Compound & Space group & Theory & Result \\
\hline
trigonal lanthanum trifluoride & - & DFT (r2SCAN) & unit cell volume 328.6 Å³; number of atoms in the cell 24 \\
orthorhombic InAs$_{2}$Al$_{2}$P$_{5}$ & No. 20 & DFT (PBEsol) & unit cell volume 821.6 Å³; number of atoms in the cell 40; volume per atom 20.54 Å³ \\